At the r2SCAN level, orthorhombic RbMnCoH$_{6}$ in No. 74 shows a magnetic moment of 5.00 μB/formula unit.
According to PBEsol, monoclinic Fe$_{5}$Si in No. 10 (remark: another spin order may be lower) has a magnetic moment of 8.17 μB/formula unit.